Computed values

Q: What does r2SCAN+rVV10 give for the rubidium silver zirconium sulfide Rb₂Ag₂ZrS₄ (space group C222)?
A: The m*_DOS (electrons) is 0.42 m_e, the conduction-band effective DOS at 300 K is 6.8e+18 per cm³, the CB1–CB2 separation is 0.64 eV, the hole effective mass mh* is 0.95 m_e, the density of states effective mass of holes is 2.5 m_e and the hole effective density of states (Nv) at 300 K is 1e+20 per cm³.

Q: What does r2SCAN+rVV10 give for the cesium yttrium uranium sulfide Cs₂Y₂US₆ (space group C2/m)?
A: The Vzz(Cs) is -13.2 ×10²¹ V/m², the Cs quadrupolar asymmetry parameter ηQ is 0.04, the Cs NQCC (absolute value) is 1.10 MHz, the highest pure quadrupole resonance frequency of cesium is 0.235 MHz, the Vzz(Y) is 2.67 ×10²¹ V/m² and the Y quadrupolar asymmetry parameter ηQ is 0.10.